Simulation summary

When RbBeNbO4 (P63, hexagonal) is calculated with DFT (r2SCAN), the magnetization M is 0.0 μB/atom.
When NaY2C (P-3m1) is calculated with DFT (r2SCAN), the magnetization M is 0.2 μB/atom.
When Er7Os2Po2 (Imm2, orthorhombic) is calculated with DFT (r2SCAN) (remark: 4f moments left out; the magnetic order is undecided), the magnetization M is 0.1 μB/atom.
When LiAsSe2 (P21/c) is calculated with DFT (r2SCAN), the magnetization M is 0.0 μB/atom.
We ran DFT (r2SCAN) on KAlP2S6 (P312) and found that its magnetization M is 0.0 μB/atom.
We ran DFT (r2SCAN) on ReCoOs (Ama2) and found that its magnetization M is 0.0 μB/atom.
When TlAlTe2 (I-4m2, tetragonal) is calculated with DFT (r2SCAN), the magnetization M is 0.0 μB/atom.
When LiRh4Al8 (I4/mmm, tetragonal) is calculated with DFT-PBE, the magnetization M is 0.0 μB/atom.
We ran DFT (r2SCAN) on MgAl2Se4 (R-3m, rhombohedral) and found that its magnetization M is 0.0 μB/atom.
We ran BEEF-vdW on Ac3RuIr2Sn3 (P-62m) and found that its magnetization M is 0.0 μB/atom.
We ran DFT (r2SCAN) on CsRh3Pb3 (R-3m, rhombohedral) and found that its magnetization M is 0.0 μB/atom.
When CrNbN2 (R-3m, rhombohedral) is calculated with DFT (r2SCAN), the magnetization M is 0.5 μB/atom.
When RbZnScF6 (F-43m) is calculated with DFT (r2SCAN), the magnetization M is 0.0 μB/atom.
When TiNbMo4 (P4/mmm, tetragonal) is calculated with DFT-PBEsol, the magnetization M is 0.0 μB/atom.
We ran r2SCAN+rVV10 on LiAg5I6 (P3m1, trigonal) and found that its magnetization M is 0.0 μB/atom.
We ran optB86b-vdW on ZrBrCl4 (C2, monoclinic) and found that its magnetization M is 0.0 μB/atom.
We ran r2SCAN+rVV10 on BaSiP2 (I-42d, tetragonal) and found that its magnetization M is 0.0 μB/atom.
When RbNa3GeO3 (P21, monoclinic) is calculated with DFT (r2SCAN), the magnetization M is 0.0 μB/atom.
When NaHoO2 (R3m, rhombohedral) is calculated with DFT (r2SCAN) (remark: 4f moments left out), the magnetization M is 0.0 μB/atom.
When RbScSe2 (C2/c, monoclinic) is calculated with r2SCAN+rVV10, the magnetization M is 0.0 μB/atom.
We ran DFT-PBE on KGaGe (P63/mmc, hexagonal) and found that its magnetization M is 0.0 μB/atom.
We ran r2SCAN+U on Rb9Ni8O17 (Cm, monoclinic) (remark: the magnetic order is undecided) and found that its magnetization M is 0.2 μB/atom.
When Al3AsO6 (P-3, trigonal) is calculated with r2SCAN+rVV10, the magnetization M is 0.0 μB/atom.
When Ce2MgFe2 (P4/mbm, tetragonal) is calculated with DFT (r2SCAN), the magnetization M is 0.4 μB/atom.